## Nb3TaC4 in Cmmm, isolated In solute atom
DFT (r2SCAN) results
heat of solution of In: 3.58 eV
heat of solution of In at saturation: 3.58 eV
change of volume by one atom of In: 4.1 Å³